First-principles data

LiNaTe in Pnma, orthorhombic
functional: MACE-MPA-0 (machine-learned potential)
volume of the conventional unit cell (12 atoms): 296.6 Å³
volume per atom: 24.71 Å³

GaPdMgLi in F-43m, cubic
functional: DFT (r2SCAN)
volume of the conventional unit cell (16 atoms): 240.3 Å³

rocksaline WMgN2
functional: r²SCAN+rVV10
volume of the conventional unit cell: 77.04 Å³
number of formula units Z: 2

ErPtSi in Pnma
functional: DFT (r2SCAN)
volume of the conventional unit cell (12 atoms): 217.6 Å³
volume per atom: 18.13 Å³

MgAs2O6 in P-31m, trigonal
functional: DFT (r2SCAN)
volume of the conventional unit cell (Z = 1): 89.64 Å³
volume per atom: 9.960 Å³

ZnNbSc2 in P4/mmm, tetragonal
functional: PET-MAD-S 1.6 (machine-learned potential)
volume of the conventional unit cell (Z = 1): 78.27 Å³
volume per atom: 19.57 Å³

HfSi2O6 in C222, orthorhombic
functional: DFT (LDA)
volume of the conventional unit cell (Z = 2): 300.0 Å³

GaPd2Sc in Fm-3m, cubic
functional: DFT (r2SCAN)
volume of the conventional unit cell (Z = 4): 254.4 Å³

CdPb4S5 in R-3m, rhombohedral
functional: DFT (LDA)
volume of the conventional unit cell (hexagonal axes): 703.9 Å³
number of formula units Z: 3

Cd6SnSe8 in F-43m
functional: r²SCAN+rVV10
volume of the conventional unit cell (Z = 4): 1697 Å³
volume per atom: 28.28 Å³

Mg2Ge in Pnma
functional: DFT (r2SCAN)
volume of the conventional unit cell (12 atoms): 239.3 Å³
volume per atom: 19.94 Å³

Mo2Fe2MgO8Cl2 in C2/m, monoclinic
functional: r²SCAN+U
volume of the conventional unit cell: 501.9 Å³
number of atoms in the cell: 30
volume per atom: 16.73 Å³

Be3Hg2S3Te2 in R3m, rhombohedral
functional: DFT (r2SCAN)
volume of the conventional unit cell (hexagonal axes): 658.8 Å³
number of formula units Z: 3
volume per atom: 21.96 Å³

Sn6Cu2Ni4Zr5NaCs in P3m1, trigonal
functional: r²SCAN+rVV10
volume of the conventional unit cell: 427.9 Å³
number of formula units Z: 1
volume per atom: 22.52 Å³

Co2NiCaO6 in Cm, monoclinic
functional: DFT (r2SCAN)
volume of the conventional unit cell: 222.4 Å³
number of formula units Z: 2
volume per atom: 11.12 Å³

GaInP2 in P3m1, trigonal
functional: MACE-MPA-0 (machine-learned potential)
volume of the conventional unit cell: 95.34 Å³
number of formula units Z: 1

rock-salt CaS in Fm-3m
functional: DFT-PBEsol
volume of the conventional unit cell: 178.6 Å³
number of formula units Z: 4

AlBeMn2 in P4/mmm, tetragonal
functional: DFT (r2SCAN)
volume of the conventional unit cell (Z = 1): 47.68 Å³

Bi2Cu2O2SSe in P4mm, tetragonal
functional: DFT (LDA)
volume of the conventional unit cell: 129.3 Å³
number of atoms in the cell: 8
volume per atom: 16.16 Å³

Al2NP in R3m
functional: DFT-PBE
volume of the conventional unit cell (hexagonal axes, Z = 3): 183.4 Å³

PrPt4B in P6/mmm
functional: DFT (r2SCAN)
volume of the conventional unit cell (Z = 2): 199.1 Å³

Ba2Pt3Ag8Cd6 in R-3m
functional: DFT (r2SCAN)
volume of the conventional unit cell (hexagonal axes): 1209 Å³
number of atoms in the cell: 57

Mn2CoFe in Fm-3m, cubic
functional: PET-OMat-S (machine-learned potential)
volume of the conventional unit cell (Z = 4): 180.0 Å³

Ni4CaBaGe2 in P-6m2, hexagonal
functional: DFT-PBEsol
volume of the conventional unit cell: 148.2 Å³
number of formula units Z: 1

BaAl2ZrO6 in R32
functional: DFT-PBEsol
volume of the conventional unit cell (hexagonal axes, Z = 3): 325.0 Å³

Mg2STe in R3m, rhombohedral
functional: LAK
volume of the conventional unit cell (hexagonal axes): 338.9 Å³
number of formula units Z: 3
volume per atom: 28.24 Å³

BiAu2K in Pmmn, orthorhombic
functional: DFT (r2SCAN)
volume of the conventional unit cell (8 atoms): 238.2 Å³

GaMg12Ca16 in Cm, monoclinic
functional: DFT (r2SCAN)
volume of the conventional unit cell (58 atoms): 1868 Å³
volume per atom: 32.20 Å³

SnCo4Fe5 in R-3m, rhombohedral
functional: DFT (r2SCAN)
volume of the conventional unit cell (hexagonal axes): 363.9 Å³
number of formula units Z: 3

TaHf3S2Te5Se in Pm, monoclinic
functional: r²SCAN+D3(BJ)
volume of the conventional unit cell: 327.7 Å³
number of formula units Z: 1
volume per atom: 27.31 Å³

Cu2TeSe in P-6m2
functional: DFT-PBE
volume of the conventional unit cell (4 atoms): 76.26 Å³
volume per atom: 19.07 Å³

sodium sulphate-V
functional: PET-MAD-S 1.6 (machine-learned potential)
volume of the conventional unit cell: 695.4 Å³
number of atoms in the cell: 56
volume per atom: 12.42 Å³